r²SCAN+U gives Ca2NiF6 (space group P4_2/mnm, no. 136) an average Bader charge of Ca of 1.68 e, an average Bader charge of Ni of 1.51 e and an average Bader charge of F of -0.81 e.